Task: estimate the PET-OMAD-S (machine-learned potential) result for Zr5TaC2N4 (space group P-6m2).
Answer: shear modulus (Hill average) 144.0 GPa, Young's modulus (Hill average) 357.5 GPa, elastic constant C11 435.4 GPa, elastic constant C12 143.5 GPa, elastic constant C13 109.2 GPa and elastic constant C33 476.6 GPa